formula; space group; system; method; density of states within about 0.2 eV of the Fermi energy [states/eV per atom]
(110) Ti3MoGa2 surface; P4/mmm; 11.3 Å slab; HSE06; 0.541